Calculated properties

Compound, Space group, Theory, Result
zinc-blende AlP, F-43m, PBE+D3(BJ), cell volume V 164.3 Å³; number of atoms in the cell 8
SnBaAs, P4/nmm, r²SCAN, cell volume V (6 atoms) 206.3 Å³
Pd8Sr2P, Amm2, r²SCAN, cell volume V (Z = 2) 409.4 Å³
Ir2Sr2Ba2O9, P-3m1, PBEsol, cell volume V 232.9 Å³; number of formula units Z 1; volume per atom 15.53 Å³